## Sc3TeS in P21/m
DFT (r2SCAN) results
worst-axis resistivity scaling figure of merit ρ0 × λ: 40.2 ×10⁻¹⁶ Ω m²

## Bi2TeS2 in R3m, self-trapped hole
r2SCAN+rVV10 results
remark: no self-trapped carrier was found
trapping energy: 0.00 eV

## amorphous Zn47Si21Sn17W15 oxide
DFT (r2SCAN) results
remark: a learned potential made the glass
static dielectric constant ε0: 11.244

## Ca5(PO4)3 in P63/m
DFT (r2SCAN) results
DOS(EF): 0.050 per eV per atom

## Be5Hf in P6/mmm
PBEsol+SOC results
mean atomic volume: 10.0 A^3/atom

## Zr3Ni4Sb4 in I-42m
DFT (r2SCAN) results
K0: 117 GPa

## Pd3P2Se6S2 in P-3m1, at 600 K
r2SCAN+rVV10 results
median phonon MFP for thermal transport: 17 nm
median group velocity of heat-carrying phonons: 1.4 km/s
median lifetime of the phonons responsible for heat conduction: 11 ps

## CaFe2Co2 in I4/mmm
DFT (r2SCAN) results
mean atomic volume: 15.4 A^3/atom

## HfTi3N in Pm-3m
DFT (r2SCAN) results
enthalpy of formation: -0.76 eV per atom

## KScTe2 in R-3m
WC results
lowest zone-centre optic mode frequency (negative when imaginary): 94.31 cm-1

## Y2NiPdO6 in P21/c, at 600 K
r2SCAN+U results
phononic part of the thermal conductivity: 2.7 W/(m·K)
lattice thermal conductivity κl in the absence of isotopic disorder: 2.8 W/(m·K)
κL at 100 nm grain size: 2.4 W/(m·K)
lattice component of thermal diffusivity: 0.80 mm²/s
volumetric heat capacity at constant volume: 3.42 MJ/(m³ K)
heat-capacity-weighted phonon–phonon linewidth in per cent of frequency: 4.3

## MnGaSn in I4/mmm, (001) surface, 18.3 Å film
hybrid DFT (HSE06) results
calculated band-gap energy: 0.00 eV

## CdV2Se4 in C2/m, on the lattice of MgV2Se4
PBEsol+DMFT results
maximum long-time d-shell magnetic moment in the paramagnetic phase: 0.866 Bohr magnetons
largest instantaneous d-electron local moment: 2.011 Bohr magnetons
m*/m_band: 1.967

## CuAuAl2S4 in I-42m
DFT (r2SCAN) results
mh* (ab plane): 1.3 m_0
hole effective mass along the c axis: 1.0 m_0

## RhSb2 in P21/c, electrons
HSE06 + spin-orbit coupling results
Seebeck coefficient at 900 K and a carrier concentration of 1e+18 cm⁻³: 16 μV K⁻¹
Seebeck coefficient at 900 K and a carrier concentration of 1e+19 cm⁻³: -12 μV K⁻¹
Seebeck coefficient at 900 K and a carrier concentration of 1e+20 cm⁻³: -193 μV K⁻¹
Seebeck coefficient at 900 K and a carrier concentration of 1e+21 cm⁻³: -139 μV K⁻¹

## Ba2Sn4Te5Se in P-3m1
TASK results
excess of the minimum direct energy gap over Eg (DFT, TASK functional): 0.00 eV

## V0.375Ge0.625O2 in P42/mnm, random alloy
r2SCAN+U results
site-averaged size of the atomic-sphere spin moment on vanadium: 0.82 Bohr magnetons

## VRuRh in P3m1
DFT (r2SCAN) results
unscreened plasma frequency: 3.36 eV
RMS Fermi velocity: 3.08 ×10⁵ m/s
product of resistivity and mean free path: 16.5 ×10⁻¹⁶ Ω m²
smallest intraband plasma frequency: 2.91 eV
ħω_p (max): 4.12 eV
ρ0λ along the best axis: 10.1 ×10⁻¹⁶ Ω m²

## PdNb2S6 in C2/m
rVV10 results
lowest zone-centre optic mode frequency (negative when imaginary): 77.00 cm-1

## AgIn8Ga2 in Immm
DFT (r2SCAN) results
calculated band-gap energy: 0.00 eV

## monoclinic As2Te3 (001) on top of rhombohedral Sb2Te2Se (0001)
r2SCAN+rVV10 with HSE06 band edges results
valence-band edge of the film above that of the substrate: -0.0445 eV
conduction-band edge of the film above that of the substrate: 0.414 eV

## Ac2PuN4 in I4/mmm
DFT (r2SCAN) results
calculated band gap including spin-orbit coupling: 0.00 eV

## Cd4Zn2SeS3Te2 in C2, -4.5% biaxial strain in the (001) plane, other dimensions held
DFT (r2SCAN) results
calculated band-gap energy: 1.33 eV

## TaCo6Al5 in Cmmm, Va_Co^0 center (8-fold site), 36-atom cell, from the pure elements
GAM results
remark: doubtful: it includes the strain energy of another functional's geometry
formation energy: 2.29 eV